Task: estimate the r²SCAN result for TmNi4Cd (F-43m).
Answer: K0 152 GPa

Q: What does r²SCAN give for Y3Co4B4C3 (I4/mmm)?
A: The K0 is 172 GPa.

Task: estimate the r²SCAN result for Mn5B3 (I4/mcm).
Answer: K0 192 GPa

Q: What does r²SCAN give for Mg2NbN3 (C2/c)?
A: The K0 is 155 GPa.

Q: What does r²SCAN give for Re2FeB (P63/mmc)?
A: The K0 is 283 GPa.

Task: estimate the PBEsol result for Cs2CaS2O8 (R-3m).
Answer: K0 27 GPa

Q: What does AM05 give for TlCl (Pm-3m)?
A: The K0 is 24 GPa.
Experiment gives it a bulk modulus of 23.6 GPa.

Task: estimate the r²SCAN result for Nb3W3Mo2 (Immm).
Answer: K0 254 GPa